{"formula": "tetragonal HfCuAu", "sg": "I4mm, No. 107", "xc": "r²SCAN", "imaginary part of the interband dielectric function at 3 eV": 11, "imaginary part of the interband dielectric function at 5 eV": 12}
{"formula": "cubic BiIrSe", "sg": "P2₁3, No. 198", "case": "As_Se, in the growth that favours it most", "xc": "r2SCAN with HSE06 band edges", "E_form at the VBM (q = 0) [eV]": 1.12, "E_form at the VBM (q = -1) [eV]": 1.13}
{"formula": "monoclinic Ca₂MgIrO₆", "sg": "C2/m, No. 12", "xc": "r²SCAN", "Ir–O nearest-neighbor distance [Å]": 1.92, "Mg–O nearest-neighbor distance [Å]": 2.03, "Ca–O nearest-neighbor distance [Å]": 2.32}
{"formula": "tetragonal AuCu₂Zn", "sg": "P4/mmm, No. 123", "xc": "HSE", "bulk modulus B0 [GPa]": 125}
{"formula": "laitakarite (Bi₄Se₃)", "case": "-1.2% uniaxial strain along [0001]", "xc": "HSE06+D3(BJ)", "calculated E_gap [eV]": 0.00}
{"formula": "hexagonal Ta₄Rh₃", "sg": "P6/mmm, No. 191", "xc": "PET-OMat-S (machine-learned potential)", "G_Hill [GPa]": 109.0, "polycrystalline Young's modulus (Hill) [GPa]": 281.1, "single-crystal elastic constant C11 [GPa]": 421.2, "single-crystal elastic constant C12 [GPa]": 149.0, "single-crystal elastic constant C13 [GPa]": 87.23, "single-crystal elastic constant C33 [GPa]": 507.8}
{"formula": "MnCdSe2", "sg": "P-3m1", "case": "1 + 1 superlattice", "xc": "TASK", "largest atomic spin magnetic moment [Bohr magnetons]": 4.493}
{"formula": "rhombohedral CsTl₂AcCl₆", "sg": "R3, No. 146", "xc": "r2SCAN+rVV10", "Ac–Cl nearest-neighbor distance [Å]": 2.88, "Tl–Cl nearest-neighbor distance [Å]": 3.12, "Cs–Cl nearest-neighbor distance [Å]": 3.35}
{"formula": "tetragonal CaPt₃As", "sg": "P4/nmm, No. 129", "xc": "r²SCAN", "bare Drude plasma energy [eV]": 3.71, "smallest principal Drude plasma energy ħω_p [eV]": 3.56, "lowest volume plasmon energy Ep [eV]": 13.36, "−Re(ε)/Im(ε) at a wavelength of 633 nm": 0.04, "solar absorptance at zero transmittance [%]": 43, "light transmittance τv of a 10 nm layer [%]": 22}
{"formula": "Cd4Zn4S5Te3", "sg": "P3m1", "case": "neutral Zn-on-Te antisite (next to 3 Cd and 1 Zn), 48-atom cell", "xc": "HSE", "calculated widest band gap in the vicinity of the Fermi level [eV]": 0.914, "calculated HOMO-LUMO energy gap ΔEHL [eV]": 0.914}
{"formula": "tetragonal Sr₂BiGaO₆", "sg": "I4/m, No. 87", "xc": "r2SCAN + spin-orbit coupling", "remark": "The undoped crystal's own electrons and holes change the coefficient by 10 μV/K or more up to 10¹⁹ per cm³ at 900 K, and the second set's often at heavier doping and lower temperature too. Those values hang on the gap, and on giving electrons and holes the same relaxation time. r2SCAN usually makes a gap too narrow. HSE06 gives these bands a gap of 1.80 eV", "Seebeck coefficient at zero doping and 600 K with 1/τ(E) ∝ DOS(E) [μV/K]": -805, "Seebeck coefficient at zero doping and 900 K with 1/τ(E) ∝ DOS(E) [μV/K]": -525}
{"formula": "hexagonal VWPt₆", "sg": "P6̄m2, No. 187", "xc": "r²SCAN", "a-axis length [Å]": 5.493, "cell length c [Å]": 4.586, "crystal density [g cm⁻³]": 19.47, "average nearest-neighbor distance ⟨dNN⟩ [Å]": 2.694}
{"formula": "chalcopyrite BeSiAs₂", "xc": "GW (G₀W₀@r2SCAN)", "calculated E_gap [eV]": 1.92}
{"formula": "titanite-type CaSi₂O₅", "sg": "C2/c, No. 15", "xc": "r2SCANh", "calculated min. direct gap [eV]": 7.07}
{"formula": "monoclinic BaLaI₄", "sg": "C2/c, No. 15", "xc": "r2SCAN+rVV10", "calculated E_gap [eV]": 0.00}
{"formula": "orthorhombic La₂Mg₄NiRh", "sg": "Amm2, No. 38", "xc": "r²SCAN", "Rh 4d electron count per atom (filled states)": 8.7, "band center ε_4d − EF of occupied Rh states [eV]": -2.26}
{"formula": "Sm deposited on CdZnTe₂(001)", "xc": "r2SCAN with HSE06 band edges", "remark": "this method failed a lab check: a barrier's change between two contacts on one III–V crystal; this method failed a lab check: a barrier's change between two nitrides or other such compounds on Si or Ge; 4f levels left out", "p-type Schottky barrier [eV]": 1.34}
{"formula": "monoclinic SiSSe", "sg": "C2/m, No. 12", "xc": "HSE06+D3", "a-axis length [Å]": 11.84, "lattice parameter b [Å]": 5.694, "cell length c [Å]": 5.705, "crystal density [g cm⁻³]": 2.736, "average nearest-neighbor distance ⟨dNN⟩ [Å]": 2.177, "lattice parameter β (conventional cell) [°]": 118.6, "expt.": "SiSSe (phase not stated): density 2.63 g/cm³ (orthorhombic, shock-synthesised)"}
{"formula": "SiH on MoSe2", "xc": "r2SCAN+rVV10", "areal binding energy [meV/Å^2]": 9.85, "d_interlayer [Å]": 2.76, "interface dipole potential step [eV]": -0.0334}
{"formula": "tetragonal AgCd₂InSe₄", "sg": "I4̄2m, No. 121", "case": "N_Se, in the growth that favours it most", "xc": "r2SCAN+rVV10 with HSE06 band edges", "remark": "further charges may be stable", "E_form at the VBM (q = +2) [eV]": 4.65, "E_form at the VBM (q = +1) [eV]": 4.72, "E_form at the VBM (q = 0) [eV]": 4.01, "E_form at the VBM (q = -1) [eV]": 4.31}
{"formula": "TaFe2Al5", "sg": "I4/mmm", "xc": "r²SCAN", "fractional change in magnetic moment per fractional change in volume": 1.79, "bulk modulus B [GPa]": 132}
{"formula": "triclinic ZnAl₂TeSe₃", "sg": "P1, No. 1", "case": "n-type carriers", "xc": "HSE06 + spin-orbit coupling", "peak thermoelectric power factor per relaxation time at 300 K [×10¹⁰ W/(m K² s)]": 7.4, "peak thermoelectric power factor per relaxation time at 600 K [×10¹⁰ W/(m K² s)]": 28, "peak thermoelectric power factor per relaxation time at 900 K [×10¹⁰ W/(m K² s)]": 56}
{"formula": "tetragonal MgNb₂Ir₃", "sg": "P4/mmm, No. 123", "xc": "r²SCAN", "DOS at the Fermi level [per eV per atom]": 0.78}
{"formula": "tetragonal HfTi₂Hg₃", "sg": "P4/mmm, No. 123", "xc": "vdW-DF3-opt2", "atomic volume [Å³ per atom]": 19.1}